r2SCAN run on WRuCN [No. 109] finished: cell volume V (16 atoms) = 170.7 Å³